Computed values

Within MACE-MPA-0 (machine-learned potential), ZrPt7Si8 in Pm is found to have a conventional cell volume (Z = 1) of 252.0 Å³.
GaAl₄Sb₅ in Imm2 was studied in MACE-MPA-0+D3(BJ) (machine-learned potential), where its volume of the unit cell equals 577.6 Å³, its number of formula units Z equals 2 and its volume per atom equals 28.88 Å³.
WMo₂N₃ in P6̄m2 was studied in PET-MAD-S 1.6 (machine-learned potential), where its unit-cell volume equals 120.0 Å³, its number of formula units Z equals 2 and its volume per atom equals 9.998 Å³.
Within DFT (PBEsol), PdRh₃Ni₄As₂P₂ in Pmm2 is found to have a unit cell volume (Z = 1) of 149.7 Å³.
NbVO₅ in Cm was studied in PET-OMat-S (machine-learned potential), where its unit cell volume equals 193.0 Å³ and its number of atoms in the cell equals 14.
Within r2SCAN meta-GGA, UTaO₅F in P1̄ is found to have a unit-cell volume of 484.5 Å³ and a number of formula units Z of 4.
Ni5Au2 in C2/m was studied in MACE-MPA-0 (machine-learned potential), where its cell volume V equals 180.8 Å³, its number of formula units Z equals 2 and its volume per atom equals 12.91 Å³.
Within MACE-MPA-0 (machine-learned potential), Cs₂Cu₂HfTe₄ in C222 is found to have a cell volume of 640.1 Å³ and a number of atoms in the cell of 18.
Within r2SCAN+U, UMo₂O₈ in Pban is found to have a cell volume of 610.7 Å³, a number of atoms in the cell of 44 and a volume per atom of 13.88 Å³.
Within r2SCAN meta-GGA, ordered Ti₀.₂Hf₀.₈ in R3̄m (remark: doubtful) is found to have a unit cell volume (hexagonal axes, 15 atoms) of 324.0 Å³.
tetragonal perovskite KNbO₃ was studied in SevenNet-l3i5 (machine-learned potential), where its unit cell volume equals 68.30 Å³ and its number of formula units Z equals 1.
Within BEEF-vdW, Sc2SiAl in Pmma is found to have a volume of the conventional unit cell (Z = 2) of 146.3 Å³.
Within HSE06 hybrid DFT, CsEr6CI12 in R-3 is found to have a unit cell volume (hexagonal axes, Z = 3) of 2246 Å³.
Within DFT (PBEsol), ordered Ga₀.₂₅Al₀.₇₅Sb in P4̄m2 is found to have a unit cell volume of 233.3 Å³ and a number of atoms in the cell of 8.
Ca₃RhAs₂ in Pnma was studied in r2SCAN meta-GGA, where its volume of the unit cell (24 atoms) equals 571.4 Å³.
VCrCSi in R3m was studied in DFT (PBEsol), where its cell volume V (hexagonal axes) equals 129.5 Å³, its number of formula units Z equals 3 and its volume per atom equals 10.79 Å³.
Within r2SCAN meta-GGA, Mn₂Co₄GaP in I4₁/amd is found to have a unit cell volume of 354.6 Å³ and a number of formula units Z of 4.
Within r2SCAN+rVV10, AgSc₂O₄H in R3̄m is found to have a cell volume V (hexagonal axes, 24 atoms) of 283.0 Å³ and a volume per atom of 11.79 Å³.
Within MACE-MPA-0 (machine-learned potential), Ti3AuN2 in P63/mmc is found to have a unit cell volume of 147.4 Å³ and a number of formula units Z of 2.
ScInAl₂N₄ in P4̄m2 was studied in r2SCAN meta-GGA, where its unit-cell volume equals 100.8 Å³ and its number of formula units Z equals 1.
Au₉HgSn₂ in C2 was studied in r2SCAN meta-GGA, where its unit cell volume equals 451.5 Å³ and its number of formula units Z equals 2.
Within r2SCAN+rVV10, Rb₃Ag₂MgBr₉ in P3̄m1 is found to have a volume of the conventional unit cell of 453.4 Å³ and a number of atoms in the cell of 15.
Within DFT (PBE), Al₃NAs₂ in I4̄m2 is found to have a volume of the unit cell of 218.7 Å³ and a number of formula units Z of 2.
La₂LuScO₆ in P6̄m2 was studied in MS2, where its volume of the conventional unit cell equals 191.9 Å³ and its number of formula units Z equals 1.